Simulation summary

1. Zr2TiCo3NiSn3 (space group P3m1), double counting: fixed, bands: r2scan, kelvin: 600: r2SCAN+DMFT at 600 K with a fixed double counting magnetic ions' share of the states at the poorer edge of the gap by DMFT, taken as 0 if there is no gap or a wide band sets it 0.00 %, electronic heat capacity coefficient by DMFT 58 mJ/(mol K²)
2. YCuOSe (space group P4/nmm): r²SCAN vibrational entropy (50 K) 16.8 J/(mol K), vibrational entropy (100 K) 47.6 J/(mol K), vibrational entropy (200 K) 95.6 J/(mol K), vibrational entropy (298 K) 129.6 J/(mol K), vibrational entropy (600 K) 195.2 J/(mol K), vibrational entropy (1000 K) 244.8 J/(mol K)
3. Y2Rh5Ge2Bi (space group P4/mbm): r²SCAN energy above hull 56 meV/atom, cohesive energy 5.30 eV/atom, states at Fermi level 0.66 per eV per atom, unenhanced Sommerfeld coefficient 15.5 mJ/(mol K²), density 9.82 g/cm³, formation energy with spin-orbit coupling -0.735 eV/atom
4. Ir2NiCa7O12 (space group R32): r2SCAN+U energy above hull 54 meV/atom, states at Fermi level 0.09 per eV per atom, unenhanced Sommerfeld coefficient 4.6 mJ/(mol K²), density 5.57 g/cm³, formation energy with spin-orbit coupling -2.479 eV/atom
5. Ti4InSe8 (space group R-3m): r2SCAN+rVV10 energy above hull 27 meV/atom, cohesive energy 4.59 eV/atom, states at Fermi level 0.37 per eV per atom, unenhanced Sommerfeld coefficient 11.3 mJ/(mol K²), density 5.02 g/cm³
6. MnGeSe3 (space group P2_1/m): r2SCAN+rVV10 isochoric heat capacity (50 K) 46.0 J/(mol K), isochoric heat capacity (100 K) 88.0 J/(mol K), isochoric heat capacity (200 K) 113.0 J/(mol K), isochoric heat capacity (298 K) 119.0 J/(mol K), isochoric heat capacity (600 K) 123.5 J/(mol K), isochoric heat capacity (1000 K) 124.0 J/(mol K)
7. B3AsO6 (space group C2): r²SCAN isochoric heat capacity (50 K) 21 J/(mol K), isochoric heat capacity (100 K) 51 J/(mol K), isochoric heat capacity (200 K) 100 J/(mol K), isochoric heat capacity (298 K) 137 J/(mol K), isochoric heat capacity (600 K) 200 J/(mol K), isochoric heat capacity (1000 K) 228 J/(mol K)
8. Pt4NiLa (space group P6/mmm): r²SCAN energy above hull 0.0 meV/atom, cohesive energy 5.99 eV/atom, states at Fermi level 0.66 per eV per atom, unenhanced Sommerfeld coefficient 9.30 mJ/(mol K²), density 15.25 g/cm³, cohesive energy with spin-orbit coupling 5.61 eV/atom